First-principles data

Crystal; Symmetry; System; Theory; Remark; Result
NaZnP; P4/nmm; -; r2SCAN; without LO-TO splitting; top zone-centre optical mode 301 cm⁻¹
tetragonal CsInCl4; #88; -; HSE06; -; theoretical band gap Eg 5.28 eV
amorphous Si60La24Al16 oxide; -; -; r2SCAN+rVV10; a learned potential made the glass; "vibrational specific heat (harmonic, T = 100 K) 0.220 J g⁻¹ K⁻¹; vibrational specific heat (harmonic, T = 150 K) 0.328 J g⁻¹ K⁻¹; vibrational specific heat (harmonic, T = 200 K) 0.416 J g⁻¹ K⁻¹; vibrational specific heat (harmonic, T = 250 K) 0.488 J g⁻¹ K⁻¹; vibrational specific heat (harmonic, T = 300 K) 0.546 J g⁻¹ K⁻¹; vibrational specific heat (harmonic, T = 400 K) 0.632 J g⁻¹ K⁻¹"
Cu2ZnSnSe2S2; Fmm2; at 300 K; r2SCAN; -; "κL along a 7.2 W/m-K; κ_lat (b axis) 8.1 W/m-K; phonon thermal conductivity parallel to c 6.2 W/m-K"
tetragonal Au2Cu; #139; -; optB88-vdW; doubtful: it relaxed to a cell whose proportions differ from the given one's by over 8%; "DOS near EF (about ±0.2 eV) 0.282 states/eV per atom; mean Fermi speed 11.38 10⁵ m/s"
orthorhombic NbNiGe; #62; -; r2SCAN; -; absorptive part ε2 of the interband dielectric function averaged from 800 to 2500 nm 31
tetragonal Pd2VO6; #136; -; r2SCAN; -; "energy above the ground-state hull 48 meV per atom; atomization energy per atom 4.53 eV atom⁻¹; crystal density 6.42 g/cc"
orthorhombic BaAm2S4; #62; -; r2SCAN+rVV10; -; net magnetic moment μ 1.71 μ_B/atom
cubic Ni6In2C; #225; -; HSEsol; -; average volume per atom 11.4 Å3/atom
rhombohedral Sc3Ni8Rh; #160; -; r2SCAN; -; Rh magnetic moment 0.45 Bohr magnetons
orthorhombic CsCuS4; #19; N_S center, 4a site (0.15, 0.36, 0.85), most favorable growth conditions for the defect; r2SCAN+rVV10 with HSE06 band edges; -; formation energy ΔEf with the Fermi level at the center of the bandgap 2.53 eV
Ta8Al; I4/mmm; -; r2SCAN+SOC; -; theoretical band gap Eg 0.00 eV